Computed values

Formula & Symmetry & Functional & Result \\
\hline
orthorhombic O3PoSr & No. 62 & r²SCAN & hole mass in the heaviest direction 0.18 mₑ; holes' distance to the next band at their edge 1.25 eV; electrons' least distance to the next band, among the states near their edge 0.11 eV; holes' least distance to the next band, among the states near their edge 1.13 eV; distance from the electrons' edge to the other spin's 0.00 eV; distance from the holes' edge to the other spin's 0.00 eV \\
tetragonal InPS4 & No. 82 & r²SCAN & hole mass in the heaviest direction 1.24 mₑ; holes' distance to the next band at their edge 0.57 eV; least vertical distance from the electrons' band to the next, near its edge 0.34 eV; holes' least distance to the next band, among the states near their edge 0.40 eV \\
cubic Na3Se4V & No. 217 & r²SCAN & hole mass in the heaviest direction 0.747 mₑ; holes' distance to the next band at their edge 0.00 eV; complexity factor of the electrons 1.9 \\
monoclinic In4SSeTe4 & No. 7 & r²SCAN+rVV10 & hole mass in the heaviest direction 2.29 mₑ; holes' distance to the next band at their edge 0.06 eV; electrons' least distance to the next band, among the states near their edge 0.12 eV; holes' least distance to the next band, among the states near their edge 0.02 eV; distance from the electrons' edge to the other spin's 0.00 eV; distance from the holes' edge to the other spin's 0.00 eV \\